DFT results

tetragonal Tl2CuCoF6 [I4/mmm] | r2SCAN+U | energy separation between the spin-up and spin-down valence band maxima: 0.51 eV | width of the fully spin-polarized energy window above the CBM: 2.77 eV
monoclinic YPd2Sn [P21/m], 119Sn Mössbauer effect | r2SCAN | δ_IS (Sn, rel. to CaSnO3 or SnO2): 1.56 mm/s | quadrupole splitting (QS) at the Sn site: -0.64 mm/s | zz component of the Sn electric-field-gradient tensor in its principal axis system: 7.66 ×10²¹ V/m² | Sn quadrupolar asymmetry parameter η_Q: 0.10
α′H-Ca2SiO4 [Pnma] | r2SCAN0 | magnetic moment: 0.00 μB per atom
monoclinic Pd8Si2S [C2/m] | r2SCAN | Pd 4d PDOS at E_F (states/eV/Pd atom): 0.26 | Si 3p PDOS at E_F (states/eV/Si atom): 0.31 | S 3p PDOS at E_F (states/eV/S atom): 0.52
Y3Au3Bi4 [I-43d], Fe on Y's site | r2SCAN+rVV10 with HSE06 band edges | zero-phonon line (ZPL) for hole capture at q = -2: 0.55 eV
trigonal W3MoTe2Se4S2 [P3m1] | r2SCAN + spin-orbit coupling | band gap E_g including spin-orbit coupling (r2SCAN): 0.00 eV
monoclinic La4SbPSe2 [P2/m] | r2SCAN+rVV10 | La 5d PDOS at E_F (states/eV/La atom): 0.61 | La 4f PDOS at E_F (states/eV/La atom): 0.11 | Sb 5s PDOS at E_F (states/eV/Sb atom): 0.001 | Sb 5p PDOS at E_F (states/eV/Sb atom): 0.096 | P 3p PDOS at E_F (states/eV/P atom): 0.060 | Se 4p PDOS at E_F (states/eV/Se atom): 0.058
P42/nmc HfO2(101) with a Fm-3m KF(100) overlayer, lattice match 4 | r2SCAN+rVV10 with HSE06 band edges | ΔE_v (KF relative to HfO2): -1.09 eV | ΔE_c (KF relative to HfO2): 1.00 eV
orthorhombic C7H6N2O2S [Pna21] | r2SCAN+rVV10 | formation enthalpy: -0.06 eV per atom
orthorhombic GdY7O12 [I212121] | r2SCAN | magnetic moment: 0.35 μB per atom
monoclinic Co4PtNi3 [C2/m] | PBEsol | average volume per atom: 11.1 Å3/atom
tetragonal Y5CTe4 [I4] | r2SCAN+rVV10 | density of states at the Fermi level with spin-orbit coupling: 0.61 per eV per atom
trigonal Rb3Ac(AsO4)2 [P-3m1] | r2SCAN | ΔE_hull: 16 meV atom⁻¹ | atomisation energy per atom: 4.63 eV per atom | calculated density: 4.75 g/cm³ | DFT+SOC formation energy: -2.179 eV per atom
TcCl3 [C2/m] | r2SCAN+rVV10 | phonon band center: 217 cm⁻¹ | Debye temperature from the first moment of the phonon density of states: 417 K | widest gap in the phonon density of states: 32 cm⁻¹ | vibrational zero-point energy: 40.4 meV atom⁻¹ | c_V(298 K): 0.440 kJ/(kg K)
monoclinic Cd2TiGeO6(211) [P21/c] | r2SCAN | specific surface energy: 0.99 J m-2
VO(SeO3) [P21/c] | r2SCAN+U | d_NN(V–O): 1.61 angstrom | d_NN(Se–O): 1.69 angstrom
orthorhombic Ni2Pt [Cmcm] | r2SCAN | density of states at the Fermi level with spin-orbit coupling: 1.20 per eV per atom | cohesive energy E_c including the spin-orbit interaction: 4.80 eV per atom
In0.125Ga0.875As–In0.5625Ga0.4375As0.5625P0.4375 heterointerface, (001) orientation, at the in-plane lattice constant of GaAs | HSE06 + spin-orbit coupling | ΔE_c (In0.5625Ga0.4375As0.5625P0.4375 relative to In0.125Ga0.875As): -0.0420 eV | ΔE_v (In0.125Ga0.875As relative to In0.5625Ga0.4375As0.5625P0.4375): 0.103 eV | calculated bandgap of In0.125Ga0.875As: 1.09 eV | calculated bandgap of In0.5625Ga0.4375As0.5625P0.4375: 1.15 eV
Fm-3m CrN(100) on Fm-3m MgO(100) | r2SCAN+rVV10 | W_sep: 2.98 J m-2 | minimum distance across the interface d_min: 2.11 angstrom | interface dipole potential step ΔV: 1.90 eV
rhombohedral SrCu2Zn [R-3m] | r2SCAN | imaginary dielectric function ε_2 (interband only) at 0.5 eV: 72 | imaginary dielectric function ε_2 (interband only) at 0.75 eV: 28 | imaginary dielectric function ε_2 (interband only) at 1 eV: 25 | imaginary dielectric function ε_2 (interband only) at 1.25 eV: 12 | imaginary dielectric function ε_2 (interband only) at 1.5 eV: 7.1 | imaginary dielectric function ε_2 (interband only) at 2 eV: 4.4
cubic Rb2KScI6 [Fm-3m] | r2SCAN+rVV10 shifted to the HSE06 gap | refractive index in the long-wavelength limit: 1.85 | electronic dielectric constant: 3.44 | index of refraction n for 589 nm light: 1.93 | Abbe number V_d: 15 | direct absorption edge (α = 1 μm⁻¹): 3.71 eV | calculated energy difference ΔE (absorption onset minus band gap): 0.19 eV
film of Pb(001) on SnO2(101) | r2SCAN+rVV10 (remark: this method failed a lab check: a work of adhesion's change between two substrates) | W_sep: 1.01 J m-2 | work of adhesion (capped at twice the metal surface energy): 0.93 J m-2 | contact angle: 0 degrees
orthorhombic Ti6ZnC4 [Cmcm] | r2SCAN | average volume per atom: 11.9 Å3/atom
monoclinic Mg3AuIn [C2/m] | r2SCAN | zz component of the In electric-field-gradient tensor in its principal axis system: 4.11 ×10²¹ V/m² | In quadrupolar asymmetry parameter η_Q: 0.64 | magnitude of the In quadrupole coupling constant: 76.8 MHz | highest In NQR frequency: 12.4 MHz
tetragonal LaNiCuGe2 [P4/nmm] | r2SCAN | average Bader volume of La: 20.8 Å3 | average Bader volume of Ni: 14.6 Å3 | average Bader volume of Cu: 14.8 Å3 | average Bader volume of Ge: 18.7 Å3
tetragonal Hf4Ru3Ir [I4/mmm] | r2SCAN | density of states at the Fermi level with spin-orbit coupling: 0.42 per eV per atom | cohesive energy E_c including the spin-orbit interaction: 6.99 eV per atom
BeZnGe2As4 [I-42m], at 600 K | r2SCAN | lattice thermal conductivity along the a axis: 14 W m⁻¹ K⁻¹ | lattice thermal conductivity along the b axis: 14 W m⁻¹ K⁻¹ | κ_L along c: 11 W m⁻¹ K⁻¹
tetragonal ZrPdGa2 [P4/mmm] | r2SCAN | average volume per atom: 16.7 Å3/atom
hexagonal Zr2Ni12P7 [P-6] | r2SCAN | 450 nm reflectance: 42 % | 550 nm reflectance: 46 % | 633 nm reflectance: 48 % | 650 nm reflectance: 48 %
orthorhombic ZnInGaO4 [Cmcm], substitutional nitrogen on the oxygen site (N_O), 8g site at (0.24, 0.51, 0.25) | r2SCAN with HSE06 band edges | E(0/-1) - E_VBM: 1.37 eV | E_CBM - E(0/-1): 1.37 eV
orthorhombic Sc6In5Ga [Cmmm] | r2SCAN | formation enthalpy: -0.56 eV per atom
orthorhombic ZnP3 [Pmmn] | r2SCAN | bare intraband plasma frequency ħω_p: 4.47 eV | lowest bare plasma energy over all polarisations: 0.38 eV | lowest-energy plasmon: 2.22 eV | interband transition threshold: 1.35 eV | width of the transparency window above the plasmon: 0.00 eV | fraction of incident sunlight absorbed by an opaque specimen: 56 %